Calculations on antifluorite Li₂Se (at 3 GPa) with r2SCAN+D4 yield an effective mass of electrons of 0.36 mₑ.

Calculations on TaTiW2 [P4/mmm] with DFT (PBEsol) yield a wavenumber of the lowest-lying optical phonon at the Brillouin zone centre (negative if imaginary) of 115.9 1/cm, a 300 K lattice-scattering resistivity in the basal plane of 12.53 μΩ·cm, a phonon-limited resistivity along the c axis at 300 K of 11.69 μΩ·cm, an electron-phonon coupling strength λ of 0.722 and a conduction-electron mean free path at 300 K of 4.495 nm.

Calculations on a (001)-oriented surface of AuPdBa₂ [Pmmn, orthorhombic] with DFT (r2SCAN) yield a surface energy γ of 0.3 J m⁻².

Calculations on Ti₉Sr₇P₄O₁₆ [Amm2, orthorhombic] with DFT (r2SCAN) yield a magnetization M of 0.0 μB/atom.

Calculations on AlGa₂P₂Sb [I4̄m2, tetragonal] with PET-OMAD-S (machine-learned potential) yield an elastic constant C44 of 46.34 GPa, a polycrystalline Poisson's ratio ν (Hill average) of 0.276, an empirically estimated Vickers hardness of 5.381 GPa, a longitudinal wave speed cL in a polycrystal of 5.201 km s⁻¹, a speed of sound (shear waves, polycrystal) of 2.893 km s⁻¹ and an elastic-constant Debye temperature TD of 338.5 K.

Calculations on CoLiSe₂ [P3̄m1, trigonal] with hybrid DFT (HSE06) yield a calculated direct band gap of 1.74 eV.

Calculations on InAs [Pa3̄, cubic] with DFT (r2SCAN) yield a wavenumber of the lowest-lying optical phonon at the Brillouin zone centre (negative if imaginary) of 49.07 1/cm.

With r2SCAN+rVV10 with independent particles and HSE06's gap, we obtain for LiH₆AsO₆ [P3, trigonal] (gap: HSE06, wavelength: 589, thickness: 500) an ε∞ (IPA) of 2.74.

Calculations on Al₃AgPtRh [P4mm, tetragonal] (in the unit cell of RhPtNiAl₃) with DFT (PBE) yield a calculated energy gap of 0.0 eV.

With DFT (PBEsol), we obtain for the point defect Oᵢ⁰ in NiO [R3̄m, rhombohedral] (28-atom host supercell) a total magnetization of the cell of 0.000 μ_B and a maximum spin magnetic moment on a single atom of 1.192 μ_B.

With CHGNet 0.3.0+D3(BJ) (machine-learned potential), we obtain for ScCa₂SbO₆ [I4/m, tetragonal] a cell volume per atom of 12 Å^3/atom.

Calculations on the point defect Zr_Ba in OsNaBa₂O₆ [Fm3̄m, cubic] (1 of 8 replaced) with DFT (r2SCAN) yield a maximum spin magnetic moment on a single atom of 0.809 μ_B.

With MACE-MPA-0 (machine-learned potential), we obtain for fluorite-type CoSi₂ [Fm3̄m, cubic] (at 15 GPa) a wavenumber of the lowest-lying optical phonon at the Brillouin zone centre (negative if imaginary) of 354.9 1/cm.

With DFT (r2SCAN), we obtain for CaNaBO₃ [P6₃/m, hexagonal] a crystal density of 2.67 g/cm³, an energy above the lowest-energy combination of other phases of 40 meV atom⁻¹ and an atomisation energy per atom of 5.71 eV atom⁻¹.

With hybrid DFT (HSE06), we obtain for Rb2CuP [Cmcm] a calculated direct band gap of 1.88 eV.

Calculations on hexagonal close-packed Li (+3% axial strain in the [0001] direction) with DFT (r2SCAN) (remark: doubtful: the k-mesh, or the interpolation on it, may be too coarse) yield a strain-induced change in total energy of 1.625 meV atom⁻¹ and a uniaxial stress (tension positive) of 0.969 GPa.

With DFT (r2SCAN), we obtain for GaAc₂RbS₅ [I4/mcm, tetragonal] a calculated energy gap of 2.0 eV.

With DFT (r2SCAN), we obtain for AlLa [Pm3̄m, cubic] a K0 of 51 GPa.

Calculations on the point defect As_Se in ordered CdS₀.₅Se₀.₅ [P3m1, trigonal] (-2.4% equibiaxial strain parallel to (0001), As doping level 11.1%) with r2SCAN0 (remark: doubtful) yield a calculated width of the largest electronic gap close to EF of 1.346 eV.

With DFT (r2SCAN), we obtain for TaO₅As [P4/n, tetragonal] an optical permittivity ε_opt of 4.02, a frequency of the lowest Γ-point optical mode of 79 1/cm, a maximum zone-center phonon frequency with LO-TO splitting of 1023 1/cm and a mean polar phonon frequency of 255 1/cm.

With SevenNet-0 (machine-learned potential), we obtain for MnHfGe [P6̄2m, hexagonal] a cell volume per atom of 16 Å^3/atom.

With DFT (PBE), we obtain for Fe3Co4Be [Im-3m] a cell volume per atom of 11 Å^3/atom.

Calculations on a two-dimensional crystal of ordered Mg₀.₅Cd₀.₅I₂ [C2/m, monoclinic] (thickness of 2 layers) with PET-OMat-S+D3(BJ) (machine-learned potential) yield an energy of cleavage of 0.2 J m⁻².

Calculations on a two-dimensional crystal of GeSb₂Se₂Te₂ [R3m, rhombohedral] (layer number N = 1) with rVV10 yield an energy of cleavage of 0.6 J m⁻².